First-principles data

When the (101̄0) Er₂O₂Se surface [P3̄m1, #164] (terminated by a half layer of Se, with ErO beneath, from the bulk band edges) is calculated with hybrid DFT (HSE06) (remark: 4f levels left out), the E_vac − E_VBM is 6.14 eV.
We ran DFT (r2SCAN) on UPdSb2 [P4/nmm] and found that its electronic density of states N(EF) with SO coupling is 0.41 per eV per atom.
When KYSe₂O₈ [C2/m, #12] is calculated with DFT (r2SCAN), the ΔE(VB1–VB2) is 0.04 eV.
We ran the study of a defect (r2SCAN+rVV10, along one configuration coordinate) on Mo on Cu's site in CuGaTeSe [I212121] and found that its defect luminescence FWHM at 300 K is 0.17 eV.
When ZrTlKBr₆ [P3̄1c, #163] is calculated with r2SCAN+rVV10, the average K Bader charge is 0.86 e, the average Tl Bader charge is 0.72 e, the average Zr Bader charge is 2.28 e and the average Br Bader charge is -0.64 e.
When the (100) ordered Ta₀.₅Nb₁.₅TiC₃ surface [C2/m, #12] (t_film = 9.3 Å) is calculated with HLE17, the electronic DOS in a window of about ±0.2 eV centered on the Fermi energy is 0.471 states/eV per atom.
We ran DFT (r2SCAN) on Ba₂As₂O₅ [P2₁/c, #14] and found that its E_hull is 93 meV per atom, its E_coh per atom is 4.90 eV per atom and its density is 5.24 g/cc.
When RhCoMn₂Ti₂Ge₂ [P4̄m2, #115] is calculated with DFT (r2SCAN), the number of 3d electrons per titanium atom in filled states is 2.9, the Ti 3d-band center vs. VBM (occupied states) is -2.69 eV, the number of 3d electrons per manganese atom in filled states is 6.2, the Mn 3d-band center vs. VBM (occupied states) is -1.52 eV, the number of 3d electrons per cobalt atom in filled states is 8.0 and the Co 3d-band center vs. VBM (occupied states) is -2.47 eV.